Simulation summary

W$_2$Co$_2$K$_2$O$_9$ (space group I4/mmm, tetragonal) by r2SCAN => largest atomic moment 2.42 μB, magnetisation 0.00 T, size of the spin polarisation at Fermi level 0.0 %
LiGeI$_3$ (space group Cm, monoclinic) by r2SCAN => volume 34.1 Å³/atom